Computed values

When PaAgS3 (Pmc21, orthorhombic) is calculated with r2SCAN meta-GGA, the interband threshold energy E_ib is 0.43 eV, the solar absorptivity of the opaque material is 61 %, the fraction of daylight transmitted by a 10-nm-thick film is 39 %, the spectral extent of optical hyperbolicity is 0.00 eV and the average interband ε₂ between 800 and 2500 nm is 8.6.